Simulation summary

When Au2Ga2Bi in No. 194 is calculated with r2SCAN, the net magnetic moment is 0.00 μB/formula unit.
When SrFeO2 in No. 123 is calculated with PBE (remark: other calculations of this phase find no net moment), the net magnetic moment is 2.95 μB/formula unit.
We ran PBEsol on CrCu2 in No. 139 and found that its net magnetic moment is 0.00 μB/formula unit.
When MnPd4Zn3 in No. 47 is calculated with LDA, the net magnetic moment is 4.51 μB/formula unit.
We ran r2SCAN on Sc2ZrN3 in No. 194 and found that its net magnetic moment is 0.00 μB/formula unit.
We ran r2SCAN on Au2HgIn2Sn in R3m and found that its net magnetic moment is 0.00 μB/formula unit.
We ran r2SCAN on GaNb3N6 in No. 62 and found that its net magnetic moment is 0.00 μB/formula unit.
We ran r2SCAN on Sc2H3As3O9 in Pnma and found that its net magnetic moment is 0.00 μB/formula unit.
We ran r2SCANh on MgHgO2 in No. 166 and found that its net magnetic moment is 0.00 μB/formula unit.
When YbTi8O6 in No. 10 is calculated with r2SCAN (remark: the magnetic order is undecided), the net magnetic moment is 0.25 μB/formula unit.
When LiFe2F6 in P3 is calculated with r2SCAN+U, the net magnetic moment is 5.7 μB/formula unit.
When GaSi3 in No. 122 is calculated with r2SCAN, the net magnetic moment is 0.00 μB/formula unit.
We ran LDA on MnCuF6 in R-3 (remark: not the ground state; doubtful: the cell isn't fully relaxed) and found that its net magnetic moment is 3.90 μB/formula unit.
When Ag14RhI3F12 in C2/m is calculated with r2SCAN (remark: the magnetic order is undecided), the net magnetic moment is 2.04 μB/formula unit.
We ran r2SCAN on Zr2MnIr2CuAl2 in No. 115 and found that its net magnetic moment is 0.00 μB/formula unit.
We ran r2SCAN+U on MgV6O15 in P1 and found that its net magnetic moment is 0.9 μB/formula unit.
When Ge3Si in No. 115 is calculated with r2SCAN, the net magnetic moment is 0.00 μB/formula unit.
We ran r2SCAN on CoTaTe3 in No. 11 (remark: the magnetic order is undecided) and found that its net magnetic moment is 0.00 μB/formula unit.
When Sc2Ga3N5 in No. 6 is calculated with r2SCAN, the net magnetic moment is 0.00 μB/formula unit.
When Sc4SiSe3 in No. 139 is calculated with r2SCAN, the net magnetic moment is 0.00 μB/formula unit.
When Fe5Co2 in No. 69 is calculated with PBE (remark: another spin order may be lower), the net magnetic moment is 15.86 μB/formula unit.
When Sc4NiPt6Ga6 in No. 229 is calculated with r2SCAN, the net magnetic moment is 0.00 μB/formula unit.
When NaNiVO4 in No. 148 is calculated with r2SCAN+U, the net magnetic moment is 0.00 μB/formula unit.
When tetragonal strontium tin oxide is calculated with r2SCAN, the net magnetic moment is 0.00 μB/formula unit.
When Ba2CuGa in No. 160 is calculated with rev-vdW-DF2, the net magnetic moment is 0.00 μB/formula unit.
When PtSi2P4 in No. 143 is calculated with r2SCAN+rVV10, the net magnetic moment is 0.00 μB/formula unit.
We ran r2SCAN+rVV10 on AgGaNb2S5 in No. 156 and found that its net magnetic moment is 0.00 μB/formula unit.
When Ba8Bi4ScGa3O24 in I4/mmm is calculated with r2SCAN, the net magnetic moment is 0.00 μB/formula unit.
When Zr2Mo3Co in No. 194 is calculated with PBE, the net magnetic moment is 0.00 μB/formula unit.
We ran r2SCAN on V4Cu5O12 in No. 15 (remark: another spin order may be lower) and found that its net magnetic moment is 2.99 μB/formula unit.
When Mn2AgSnTe4 in No. 121 is calculated with LDA, the net magnetic moment is 0.00 μB/formula unit.
When V3AgZn8 in P4/mmm is calculated with PBEsol (remark: another spin order may be lower), the net magnetic moment is 0.98 μB/formula unit.